Simulation summary

Calculations on Co2VO4 (I41/amd) with r²SCAN+U yield a density of 5.26 g/cm³ and an energy above competing phases of 46 meV/atom.
With DFT (r2SCAN), we obtain for Ga$_3$P$_4$H$_3$ (No. 160) a density of 3.30 g/cm³ and a cohesive energy of 3.16 eV/atom.
Calculations on NaMn2F7 (C2/c) with r²SCAN+U yield a density of 3.04 g/cm³.
With DFT (r2SCAN), we obtain for LiBe$_2$(BO$_3$)F$_2$ (No. 5) a density of 1.96 g/cm³, an energy above competing phases of 87 meV/atom and a cohesive energy of 5.81 eV/atom.
With r²SCAN+rVV10, we obtain for LaAs$_2$O$_4$I (No. 38) a density of 5.25 g/cm³, an energy above competing phases of 65 meV/atom and a cohesive energy of 4.86 eV/atom.
Calculations on RbVF$_6$ (No. 148) with r²SCAN+rVV10 yield a density of 3.61 g/cm³, an energy above competing phases of -169 meV/atom and a cohesive energy of 4.52 eV/atom.
Calculations on CsAc2CuSe6 (C2/m) with r²SCAN+rVV10 yield a density of 5.97 g/cm³, an energy above competing phases of 35 meV/atom and a cohesive energy of 4.39 eV/atom.
With r²SCAN+rVV10, we obtain for dipotassium cyanamide (No. 139) a density of 2.20 g/cm³, an energy above competing phases of 15 meV/atom and a cohesive energy of 4.45 eV/atom.
Calculations on Ni$_2$Pd$_4$As$_3$ (No. 38) with DFT (r2SCAN) yield a density of 9.82 g/cm³, a cohesive energy of 4.14 eV/atom and a states at Fermi level of 0.60 per eV per atom.
Calculations on BaCrRuH6 (P42/mmc) with DFT (r2SCAN) yield a density of 4.04 g/cm³ and a cohesive energy of 3.15 eV/atom.
With r²SCAN+rVV10, we obtain for BaAu$_2$S$_8$O$_{28}$ (No. 97) a density of 3.36 g/cm³ and a cohesive energy of 4.20 eV/atom.
With r²SCAN+rVV10, we obtain for Ho$_5$O$_5$Br$_3$Cl$_2$ (No. 12) a density of 6.78 g/cm³ and an energy above competing phases of 11 meV/atom.
Calculations on Ti2Mo (P6/mmm) with DFT (r2SCAN) yield a density of 6.50 g/cm³, a cohesive energy of 4.90 eV/atom and a states at Fermi level of 0.85 per eV per atom.
With r²SCAN+rVV10, we obtain for NaAgC$_2$ (No. 123) a density of 3.59 g/cm³, an energy above competing phases of 420 meV/atom and a cohesive energy of 4.52 eV/atom.
Calculations on SiOS (Cmc21) with r²SCAN+rVV10 yield a density of 2.33 g/cm³, an energy above competing phases of 40 meV/atom and a cohesive energy of 5.44 eV/atom.
Calculations on In$_3$AsSe$_3$ (No. 8) with r²SCAN+rVV10 yield a density of 5.47 g/cm³ and a cohesive energy of 3.31 eV/atom.
Calculations on Rb$_3$Mo$_7$S$_{14}$F$_3$ (No. 2) with DFT (r2SCAN) yield a density of 4.04 g/cm³, an energy above competing phases of 38 meV/atom and a cohesive energy of 4.53 eV/atom.
Calculations on Al$_2$Si$_3$O$_8$F$_2$ (No. 8) with DFT (r2SCAN) yield a density of 2.64 g/cm³, an energy above competing phases of 72 meV/atom and a cohesive energy of 6.24 eV/atom.
With DFT (r2SCAN), we obtain for Pd$_7$Se$_2$ (No. 14) a density of 10.54 g/cm³, an energy above competing phases of 17 meV/atom, a cohesive energy of 3.92 eV/atom and a states at Fermi level of 0.48 per eV per atom.
With DFT (r2SCAN), we obtain for La$_2$H$_3$Se (No. 164) a density of 5.96 g/cm³, an energy above competing phases of 64 meV/atom, a cohesive energy of 4.08 eV/atom and a states at Fermi level of 0.37 per eV per atom.
With DFT-PBEsol, we obtain for AuBaAs (No. 187) a density of 8.526 g/cm³, a mean distance to the nearest neighbour of 2.882 Å, a lattice constant a of 4.497 Å, a lattice constant c of 4.552 Å and a mean distance from the Au site to its 3 nearest neighbours of 2.596 Å.
With r²SCAN+rVV10, we obtain for TlScSe2 (R-3m) a density of 6.59 g/cm³, an energy above competing phases of -45 meV/atom and a cohesive energy of 4.45 eV/atom.
Calculations on rubidium fluoroborate (No. 160) with DFT (r2SCAN) yield a density of 3.04 g/cm³.
Calculations on CaPt$_4$Pb$_2$ (No. 140) with DFT (r2SCAN) yield a density of 13.99 g/cm³, an energy above competing phases of 201 meV/atom, a cohesive energy of 4.76 eV/atom and a states at Fermi level of 0.42 per eV per atom.
With DFT (r2SCAN), we obtain for Sr$_2$ZnF$_6$ (No. 68) a density of 4.39 g/cm³, an energy above competing phases of 15 meV/atom and a cohesive energy of 4.82 eV/atom.
Calculations on NbPtAl2 (Fm-3m) with DFT-PBE yield a density of 9.08 g/cm³, an energy above competing phases of 291 meV/atom, a cohesive energy of 5.28 eV/atom and a states at Fermi level of 1.00 per eV per atom.
With DFT-PBEsol, we obtain for LaNi2H7 (Amm2) a density of 5.83 g/cm³ and a states at Fermi level of 0.11 per eV per atom.
With DFT (r2SCAN), we obtain for LaB3C3 (Pm-3n) a density of 5.81 g/cm³, an energy above competing phases of 306 meV/atom and a cohesive energy of 6.61 eV/atom.
With DFT (r2SCAN), we obtain for YFe$_2$P$_2$ (No. 139) a density of 6.27 g/cm³, a cohesive energy of 4.94 eV/atom and a states at Fermi level of 0.36 per eV per atom.
With DFT (r2SCAN), we obtain for Mn5Si3-type pentavanadium trisilicide a density of 5.36 g/cm³, an energy above competing phases of 45 meV/atom and a cohesive energy of 5.25 eV/atom. In the lab, it shows a density of 5.27 g/cm³ (hexagonal, Mn5Si3 type, phase marked (C) in the table).
With DFT (r2SCAN), we obtain for TiNiSi (No. 160) a density of 5.40 g/cm³, an energy above competing phases of 62 meV/atom, a cohesive energy of 5.47 eV/atom and a states at Fermi level of 0.07 per eV per atom.
With DFT (r2SCAN), we obtain for GdNiPb (No. 62) a density of 10.89 g/cm³, an energy above competing phases of 8 meV/atom, a cohesive energy of 4.29 eV/atom and a states at Fermi level of 0.56 per eV per atom.